Computed values

According to LDA, tetragonal SrLu$_{2}$S$_{2}$H$_{4}$ in I4/mmm, no. 139 (+0.5% uniaxial strain along [100]) has a theoretical band gap of 0.00 eV.
According to r2SCAN+rVV10, triclinic C$_{11}$H$_{6}$F$_{5}$NO$_{2}$ in P-1, no. 2 has a theoretical band gap of 2.86 eV.
According to r2SCAN+rVV10, monoclinic K$_{2}$SrCu$_{2}$Cl$_{6}$ in C2/m, no. 12 has a theoretical band gap of 2.67 eV.
According to GGA-PBEsol, tetragonal LaCrCl$_{2}$F$_{4}$ in I4/mmm, no. 139 (spins ferromagnetic) has a theoretical band gap of 1.40 eV.
At the DD-r2SCANH level, SiH3F in P21/c (+1.5% shear strain between [001] and [010]) shows a theoretical band gap of 10.52 eV.
At the r²SCAN level, tetragonal HfTa$_{2}$Ir$_{9}$ in P4/mmm, no. 123 shows a theoretical band gap of 0.00 eV.
At the r²SCAN level, cubic Ba$_{6}$Mg$_{19}$In$_{4}$ in F-43m, no. 216 shows a theoretical band gap of 0.00 eV.
According to r²SCAN, quaternary Heusler MnCoNiSn in F-43m has a theoretical band gap of 0.00 eV.